Task: estimate the r2SCAN+rVV10 and r2SCAN result for Hg3BeTe4 (mercury beryllium telluride) (P-43m).
Answer: ⟨ε∞⟩ 11.56

Task: estimate the DFT-r2SCAN result for HfSnGe2O7 (C2).
Answer: ⟨ε∞⟩ 4.14

Q: What does DFT-r2SCAN give for BaAl2Si3O4N4 (Cmc21)?
A: The ⟨ε∞⟩ is 3.22.

Task: estimate the DFT-r2SCAN result for ordered Ge0.5Si0.5O2 (P3121).
Answer: ⟨ε∞⟩ 2.60, mean static relative permittivity εs 5.2, average polar optical phonon energy ħω_po 82 meV and average phonon energy 62 meV

Q: What does DFT-r2SCAN give for BaTe3 (barium telluride) (P-421m)?
A: The ⟨ε∞⟩ is 11.30, the mean static relative permittivity εs is 21.5, the average polar optical phonon energy ħω_po is 13 meV and the average phonon energy is 11 meV.

Q: What does DFT-r2SCAN give for Ag2CdSiO4 (I-4)?
A: The ⟨ε∞⟩ is 4.49.